Computed values

Calculations on MgZn3Te4 (space group I-42m) with derived from AMSET without the carriers' screening of phonons (r2SCAN's bands fitted to HSE06's, with spin-orbit coupling), and from the phonons' Boltzmann equation (r2SCAN) yield a p-type zT_max at 900 K with κ$_{lat}$ extrapolated from 300 K of 0.357.
Calculations on ZrAuGa (space group F-43m) (temperature: 300) with derived from AMSET without the carriers' screening of phonons (r2SCAN's bands fitted to HSE06's, with spin-orbit coupling), and from the phonons' Boltzmann equation (r2SCAN) yield a p-type zT_max at 900 K with κ$_{lat}$ extrapolated from 300 K of 0.97.